Calculated properties

Formula, Space group, Method, Result
Pu4PaS5, P-1, r²SCAN, absolute value of the spin moment μS at the Pa site (SOC included) 0.63 μ_B; absolute value of the spin moment μS at the Pu site (SOC included) 4.67 μ_B
CaMn5I12, C2/m, r2SCAN+U+rVV10, absolute value of the spin moment μS at the Mn site (SOC included) 4.63 μ_B; total spin mag. moment incl. SO coupling 5.00 μB per formula unit
PaCaF6, Fm-3m, r²SCAN, absolute value of the spin moment μS at the Pa site (SOC included) 0.75 μ_B; total spin mag. moment incl. SO coupling 0.95 μB per formula unit
PuNa3I6, C2, r2SCAN+rVV10, absolute value of the spin moment μS at the Pu site (SOC included) 4.76 μ_B
VTa4Ti2, P-1, r²SCAN, absolute value of the spin moment μS at the Ti site (SOC included) 0.33 μ_B; absolute value of the spin moment μS at the V site (SOC included) 1.41 μ_B
CuIrCa, Imma, r²SCAN, absolute value of the spin moment μS at the Ir site (SOC included) 0.22 μ_B; total spin mag. moment incl. SO coupling 0.22 μB per formula unit
francisite-type BiCu3O8Se2Br, -, r2SCAN+rVV10, absolute value of the spin moment μS at the Cu site (SOC included) 0.67 μ_B; total spin mag. moment incl. SO coupling 2.99 μB per formula unit
CrAu2FeS4, P-3m1, r²SCAN, absolute value of the spin moment μS at the Fe site (SOC included) 1.10 μ_B; absolute value of the spin moment μS at the Cr site (SOC included) 2.62 μ_B
PuLa2Rb3S6, C2/m, r2SCAN+rVV10, absolute value of the spin moment μS at the Pu site (SOC included) 4.57 μ_B; total spin mag. moment incl. SO coupling 4.86 μB per formula unit
UFrI6, C2, r2SCAN+U, absolute value of the spin moment μS at the U site (SOC included) 1.40 μ_B
PuNpO6, P-1, r2SCAN+rVV10, absolute value of the spin moment μS at the Np site (SOC included) 0.78 μ_B; absolute value of the spin moment μS at the Pu site (SOC included) 1.58 μ_B
In2MnBiSe6, C2/c, r2SCAN+rVV10, absolute value of the spin moment μS at the Mn site (SOC included) 3.92 μ_B; total spin mag. moment incl. SO coupling 4.00 μB per formula unit
Pu2FrF8, C2/m, r²SCAN, absolute value of the spin moment μS at the Pu site (SOC included) 3.86 μ_B; total spin mag. moment incl. SO coupling 8.69 μB per formula unit
NpPO4, P21/c, r²SCAN, absolute value of the spin moment μS at the Np site (SOC included) 3.40 μ_B
BaCuMnTe3, Cmcm, r2SCAN+rVV10, absolute value of the spin moment μS at the Mn site (SOC included) 4.27 μ_B; total spin mag. moment incl. SO coupling 4.18 μB per formula unit
PuBi2Ba3O9, P-3m1, r²SCAN, absolute value of the spin moment μS at the Pu site (SOC included) 2.02 μ_B
Cs2OsO3, P63/mmc, r2SCAN+rVV10, absolute value of the spin moment μS at the Os site (SOC included) 0.67 μ_B; absolute value of the spin moment μS at the O site (SOC included) 0.19 μ_B
NiBiLiF6, P42nm, r2SCAN+U, absolute value of the spin moment μS at the Ni site (SOC included) 1.75 μ_B
InZnGdTe3, Cmcm, r2SCAN+rVV10, absolute value of the spin moment μS at the Gd site (SOC included) 7.00 μ_B
WP3O9, Cc, r2SCAN+U, absolute value of the spin moment μS at the W site (SOC included) 1.51 μ_B; total spin mag. moment incl. SO coupling 2.96 μB per formula unit
Ta2Fe3Rh, P63/mmc, r²SCAN, absolute value of the spin moment μS at the Fe site (SOC included) 2.59 μ_B
Ce2PuO6, P-3m1, r²SCAN, absolute value of the spin moment μS at the Pu site (SOC included) 3.44 μ_B; total spin mag. moment incl. SO coupling 3.85 μB per formula unit
MnTlKCl4, P21/m, r2SCAN+U+rVV10, absolute value of the spin moment μS at the Mn site (SOC included) 4.29 μ_B
KV5Te8, C2/m, r2SCAN+rVV10, absolute value of the spin moment μS at the V site (SOC included) 2.07 μ_B; absolute value of the spin moment μS at the Te site (SOC included) 0.14 μ_B; total spin mag. moment incl. SO coupling 10.23 μB per formula unit